## Cd3ZnSe3Te (Pm)
Stillinger-Weber (force field) results
conventional cell volume: 223.0 Å³
number of formula units Z: 1
volume per atom: 27.88 Å³

## CdPrCsTe3 (Cmcm)
DFT-PBE results
cell volume (24 atoms): 988.3 Å³

## MgCuO2 (Cmme)
DFT (r2SCAN) results
unit-cell volume (Z = 4): 150.7 Å³

## Al3NiRu2 (P-3m1)
SevenNet-0 (machine-learned potential) results
cell volume: 79.14 Å³
number of atoms in the cell: 6

## ZnAuRuZr (Pmmm)
DFT-PBEsol results
unit-cell volume (Z = 1): 63.79 Å³

## GaTl3F6 (C2/m)
r2SCAN+rVV10 results
cell volume V: 686.0 Å³
number of formula units Z: 4

## strontium fluoroiodide (Pnma)
HSEsol results
unit cell volume: 326.9 Å³
number of atoms in the cell: 12

## HfGeSiO6 (P2)
DFT-PBEsol results
cell volume V (Z = 1): 162.5 Å³

## AuCu3-type Pt3Tm
DFT-PBE results
cell volume V: 68.40 Å³
number of formula units Z: 1

## Ga4CaO7 (C2/c)
DFT (r2SCAN) results
volume of the unit cell (48 atoms): 649.5 Å³

## MgHfRuAu (F-43m)
BEEF-vdW results
cell volume V (16 atoms): 280.8 Å³

## CdLiCsF6 (P312)
PET-MAD-S 1.6 (machine-learned potential) results
volume of the conventional unit cell: 164.0 Å³
number of atoms in the cell: 9
volume per atom: 18.23 Å³

## Cu3As (P6322)
vdW-DF-C09 results
unit cell volume: 118.1 Å³
number of atoms in the cell: 8

## Hg6Cs2S7 (P42nm)
HSEsol results
unit-cell volume: 807.0 Å³
number of formula units Z: 2

## Al3InGa2Se4S2 (Cm)
PET-OMat-S+D3(BJ) (machine-learned potential) results
cell volume (Z = 2): 583.8 Å³

## AlV2Nb (I4/mmm)
hybrid DFT (HSE06) results
volume of the conventional unit cell: 239.3 Å³
number of formula units Z: 4
volume per atom: 14.96 Å³

## GaHg4Cu3 (P4/mmm)
DFT (r2SCAN) results
conventional cell volume (Z = 1): 140.2 Å³
volume per atom: 17.52 Å³

## CrB-type GaPr
DFT (r2SCAN) results
volume of the unit cell (Z = 4): 215.8 Å³

## Hf3ZnN (Pm-3m)
DFT-PBEsol results
unit cell volume: 81.97 Å³
number of atoms in the cell: 5

## CsGaH2 (Pnma)
DFT (r2SCAN) results
unit-cell volume (Z = 4): 357.6 Å³

## Zn4KAsP2 (P4/mmm)
r2SCANh results
unit cell volume: 165.8 Å³
number of formula units Z: 1
volume per atom: 20.73 Å³

## CoCa2Ge2 (C2/m)
DFT (r2SCAN) results
cell volume: 418.4 Å³
number of atoms in the cell: 20
volume per atom: 20.92 Å³

## Zn2Au3AgMg2Ca2 (C2)
MACE-MPA-0 (machine-learned potential) results
unit cell volume: 426.6 Å³
number of formula units Z: 2
volume per atom: 21.33 Å³

## Al2Fe3Si4 (Cmcm)
r2SCAN+D3 results
volume of the conventional unit cell: 432.4 Å³
number of atoms in the cell: 36